First-principles data

SiAs4Se8 in P-4 by r2SCAN+rVV10 -> volume of the conventional unit cell (13 atoms) 359.3 Å³, volume per atom 27.64 Å³
Au3AgSn3 in Cm by SevenNet-l3i5 (machine-learned potential) -> conventional cell volume 322.6 Å³, number of formula units Z 2
Li2CdSiTe4 in I-42m by HSE06 -> unit cell volume 487.0 Å³, number of atoms in the cell 16
Ga3PNSb in P3m1 by PBEsol -> volume of the conventional unit cell (6 atoms) 117.5 Å³
Mg5Ni in P4/mmm by MS-B86bl -> unit-cell volume (Z = 1) 120.5 Å³
In4Ni4BiSb3 in P-43m by PBEsol -> unit cell volume 241.7 Å³, number of formula units Z 1
RhAgCuAl in F-43m by PBE -> conventional cell volume 232.3 Å³, number of formula units Z 4
MgHfF6 in R-3 by r2SCAN+rVV10 -> unit-cell volume (hexagonal axes, Z = 3) 324.7 Å³